| Compound | Space group | Case | Functional | Longest distance from O to its first shell of neighbours [Å] | Change in volume [%] |
|---|---|---|---|---|---|
| C5H7N11O6 | P-1 | at 0.5 GPa | r2SCAN+D3(BJ) | 1.260 | -2.497 |